First-principles data

crystal	symmetry	theory	result
C3H6AgClN4	Pnma	r2SCAN+rVV10	mean Bader charge (Ag) 0.46 e; mean Bader charge (C) 0.48 e; mean Bader charge (N) -0.46 e; mean Bader charge (H) 0.10 e; mean Bader charge (Cl) -0.66 e
RuBr2F6	P-1	r2SCAN+rVV10	mean Bader charge (Ru) 2.53 e; mean Bader charge (Br) 0.43 e; mean Bader charge (F) -0.56 e
BiOF	Pnma	r2SCAN+rVV10	mean Bader charge (Bi) 2.05 e; mean Bader charge (O) -1.24 e; mean Bader charge (F) -0.81 e
LaSc2Mg3	P4/mmm	r2SCAN	mean Bader charge (La) 0.47 e; mean Bader charge (Sc) 0.84 e; mean Bader charge (Mg) -0.72 e
Hf2Ta2C3	C2/m	r2SCAN	mean Bader charge (Hf) 1.60 e; mean Bader charge (Ta) 1.55 e; mean Bader charge (C) -2.10 e
NiRuRhIr	R3m	r2SCAN	mean Bader charge (Ni) 0.22 e; mean Bader charge (Ru) 0.18 e; mean Bader charge (Rh) -0.16 e; mean Bader charge (Ir) -0.24 e
NpPuO4	R-3m	r2SCAN+U	mean Bader charge (Np) 2.57 e; mean Bader charge (Pu) 2.51 e; mean Bader charge (O) -1.27 e
CsGdFeO3	P21/m	r2SCAN+U	mean Bader charge (Cs) 0.84 e; mean Bader charge (Gd) 2.06 e; mean Bader charge (Fe) 1.27 e; mean Bader charge (O) -1.39 e
Eu2Mg(BO3)2	C2/m	r2SCAN	mean Bader charge (Eu) 1.60 e; mean Bader charge (Mg) 1.77 e; mean Bader charge (B) 2.39 e; mean Bader charge (O) -1.62 e
BaLaCuO2(BO3)	P4bm	r2SCAN	mean Bader charge (Ba) 1.59 e; mean Bader charge (La) 2.17 e; mean Bader charge (Cu) 1.11 e; mean Bader charge (B) 2.40 e; mean Bader charge (O) -1.46 e
Na3PbCl6	R-3	r2SCAN+rVV10	mean Bader charge (Na) 0.89 e; mean Bader charge (Pb) 1.54 e; mean Bader charge (Cl) -0.70 e
Rb2TiPoSe2	C2/m	r2SCAN+rVV10	mean Bader charge (Rb) 0.81 e; mean Bader charge (Ti) 1.59 e; mean Bader charge (Po) -0.98 e; mean Bader charge (Se) -1.11 e
Pr3Pt2	R-3	r2SCAN	mean Bader charge (Pr) 1.29 e; mean Bader charge (Pt) -1.93 e
Y6SnGe2Te3	C2/m	r2SCAN+rVV10	mean Bader charge (Y) 1.72 e; mean Bader charge (Sn) -1.90 e; mean Bader charge (Ge) -2.10 e; mean Bader charge (Te) -1.40 e
Sr3Ag2In	P4/mmm	r2SCAN	mean Bader charge (Sr) 1.28 e; mean Bader charge (Ag) -1.25 e; mean Bader charge (In) -1.34 e
Tm3Ir	Pnma	r2SCAN	mean Bader charge (Tm) 1.01 e; mean Bader charge (Ir) -3.02 e
MgMnV4O12	C2	r2SCAN+U	mean Bader charge (Mg) 1.78 e; mean Bader charge (Mn) 1.67 e; mean Bader charge (V) 2.28 e; mean Bader charge (O) -1.05 e
Cr4GaC2S	P-6m2	r2SCAN	mean Bader charge (Cr) 1.17 e; mean Bader charge (Ga) -0.45 e; mean Bader charge (C) -1.59 e; mean Bader charge (S) -1.06 e
BaRh2Ge2	I4/mmm	r2SCAN	mean Bader charge (Ba) 1.31 e; mean Bader charge (Rh) -0.56 e; mean Bader charge (Ge) -0.10 e
TlAg3HfTe4	P-43m	r2SCAN+rVV10	mean Bader charge (Tl) 0.51 e; mean Bader charge (Ag) 0.13 e; mean Bader charge (Hf) 1.70 e; mean Bader charge (Te) -0.65 e
Mg2Ti3VS8	Cm	r2SCAN	mean Bader charge (Mg) 1.67 e; mean Bader charge (Ti) 1.79 e; mean Bader charge (V) 1.43 e; mean Bader charge (S) -1.27 e
ZnRe2O8·4H2O	P-1	r2SCAN+rVV10	mean Bader charge (Zn) 1.47 e; mean Bader charge (Re) 2.95 e; mean Bader charge (O) -1.04 e; mean Bader charge (H) 0.64 e
Ti2IrPd	Fm-3m	r2SCAN	mean Bader charge (Ti) 1.51 e; mean Bader charge (Ir) -1.98 e; mean Bader charge (Pd) -1.03 e
SrAg2In2	Pnma	r2SCAN	mean Bader charge (Sr) 1.42 e; mean Bader charge (Ag) -0.69 e; mean Bader charge (In) -0.02 e
In2Zr3OF12	R-3m	r2SCAN	mean Bader charge (In) 0.98 e; mean Bader charge (Zr) 2.87 e; mean Bader charge (O) -1.27 e; mean Bader charge (F) -0.77 e
CoZnSn	P21/m	r2SCAN	mean Bader charge (Co) -0.25 e; mean Bader charge (Zn) 0.12 e; mean Bader charge (Sn) 0.13 e
Ti4MoGa3	I4/mmm	r2SCAN	mean Bader charge (Ti) 1.10 e; mean Bader charge (Mo) -1.12 e; mean Bader charge (Ga) -1.09 e
MgHf2Zn6	P6/mmm	r2SCAN	mean Bader charge (Mg) 1.57 e; mean Bader charge (Hf) 1.30 e; mean Bader charge (Zn) -0.69 e
Cr2Ru5Ir	Amm2	r2SCAN	mean Bader charge (Cr) 0.92 e; mean Bader charge (Ru) -0.22 e; mean Bader charge (Ir) -0.75 e
Ag5Te2Se2	C2/m	r2SCAN+rVV10	mean Bader charge (Ag) 0.26 e; mean Bader charge (Te) -0.08 e; mean Bader charge (Se) -0.56 e
ScMnZn4	F-43m	r2SCAN	mean Bader charge (Sc) 1.50 e; mean Bader charge (Mn) 0.30 e; mean Bader charge (Zn) -0.45 e
V2Cr6Mn	C2/m	r2SCAN	mean Bader charge (V) 0.48 e; mean Bader charge (Cr) -0.09 e; mean Bader charge (Mn) -0.44 e